According to HISS, Ca4Ni4Al (space group C2/m) has a unit-cell volume (18 atoms) of 371.4 Å³ and a volume per atom of 20.64 Å³.
According to r2SCAN+U, Na3Co5O8 (space group R-3m) has a unit-cell volume (hexagonal axes, 48 atoms) of 448.8 Å³.
According to r²SCAN, Sr2ZnAsN (space group P21/m) has a unit cell volume (Z = 2) of 226.1 Å³ and a volume per atom of 22.61 Å³.
According to r²SCAN, Li2Mg2Si4O11 (space group P-1) has a conventional cell volume (38 atoms) of 407.4 Å³ and a volume per atom of 10.72 Å³.
At the r2SCAN+rVV10 level, V2GaB (space group P63/mmc) shows a cell volume (Z = 2) of 98.00 Å³ and a volume per atom of 12.25 Å³.
According to r²SCAN, NaBiPo2 (space group R-3m) has a unit cell volume (hexagonal axes) of 425.8 Å³ and a number of formula units Z of 3.
According to r²SCAN, La3Pd6Ga2 (space group Im-3m) has a cell volume V (44 atoms) of 892.8 Å³ and a volume per atom of 20.29 Å³.
According to SevenNet-l3i5 (machine-learned potential), Ag5Au7Sb4O16 (space group P2) has a conventional cell volume of 492.8 Å³ and a number of atoms in the cell of 32.
According to MACE-MPA-0 (machine-learned potential), Mg3CdPbSeTe4 (space group Cm) has a unit cell volume (20 atoms) of 720.1 Å³ and a volume per atom of 36.00 Å³.
At the rVV10 level, CO2 (space group P42/mnm) shows a volume of the unit cell of 81.75 Å³ and a number of atoms in the cell of 6.
According to PBEsol, Gd2O3 (space group C2/m) has a unit cell volume of 138.7 Å³, a number of atoms in the cell of 10 and a volume per atom of 13.87 Å³.
According to r2SCAN+rVV10, K2NiCl4 (space group P4/mmm) has a unit cell volume (Z = 1) of 192.4 Å³ and a volume per atom of 27.48 Å³.
According to PET-OMat-S (machine-learned potential), Ti2NbRu3 (space group P4/mmm) has a unit cell volume of 90.51 Å³ and a number of formula units Z of 1.
At the r2SCAN+rVV10 level, Ca2Rh3As (space group R-3m) shows a cell volume (hexagonal axes, 18 atoms) of 311.5 Å³ and a volume per atom of 17.30 Å³.
According to HSE06, KLa2Ga3Ge5As4O2 (space group Pm) has a conventional cell volume of 775.2 Å³, a number of atoms in the cell of 34 and a volume per atom of 22.80 Å³.
According to r²SCAN, TiP2 (space group P6/mmm) has a unit cell volume (3 atoms) of 43.85 Å³.
At the r2SCAN+U+rVV10 level, CoCl2 (space group I-42d) shows a unit-cell volume of 290.3 Å³, a number of atoms in the cell of 12 and a volume per atom of 24.19 Å³.
According to PET-OMAD-S (machine-learned potential), HfZr4CN4 (space group Imm2) has a unit cell volume (Z = 2) of 237.8 Å³ and a volume per atom of 11.89 Å³.
According to r2SCAN+D3(BJ)-ATM, Ba4Po3S (space group Pm-3m) has a volume of the conventional unit cell of 343.7 Å³ and a number of formula units Z of 1.
According to PW91, rocksalt GeSe (space group Fm-3m) has a unit cell volume (8 atoms) of 182.3 Å³.
At the HSE06 level, CdZn3GeO6 (space group R3m) shows a cell volume V (hexagonal axes, Z = 3) of 391.2 Å³.
At the PBEsol level, ScZr3 (space group P4/mmm) shows a unit cell volume of 89.85 Å³ and a number of atoms in the cell of 4.
At the r²SCAN level, RhTe2 (space group Pa-3) shows a cell volume V of 274.6 Å³, a number of formula units Z of 4 and a volume per atom of 22.88 Å³.
At the PBEsol level, Ta2NbC3 (space group Immm) shows a unit cell volume of 131.6 Å³ and a number of formula units Z of 2.
At the r²SCAN level, Sr3ZnNb2O9 (space group P-3m1) shows a cell volume of 194.1 Å³ and a number of formula units Z of 1.
According to r²SCAN, In2Al2As3P (space group Amm2) has a cell volume of 397.2 Å³ and a number of formula units Z of 2.
According to r²SCAN, PbSi4C (space group Imm2) has a cell volume of 231.3 Å³, a number of atoms in the cell of 12 and a volume per atom of 19.28 Å³.
At the PET-OMAD-S (machine-learned potential) level, ordered CdS0.5Se0.5 (space group Cm) shows a volume of the conventional unit cell (16 atoms) of 422.4 Å³.
According to HSE06, CaCu2GaSi (space group I4mm) has a conventional cell volume (10 atoms) of 172.9 Å³.
According to r²SCAN, NaCuS (space group P63/mmc) has a conventional cell volume of 105.8 Å³ and a number of formula units Z of 2.
At the r²SCAN level, Sc2AsS (space group R-3m) shows a unit cell volume (hexagonal axes) of 229.6 Å³, a number of atoms in the cell of 12 and a volume per atom of 19.13 Å³.
At the PBE+D3(BJ) level, SnSSe (space group Cm) shows a volume of the unit cell of 434.6 Å³, a number of atoms in the cell of 18 and a volume per atom of 24.14 Å³.